Task: estimate the DFT (r2SCAN) result for Ba3Si4 [Immm].
Answer: mean Bader effective charge QB of Ba 1.09 e and mean Bader effective charge QB of Si -0.82 e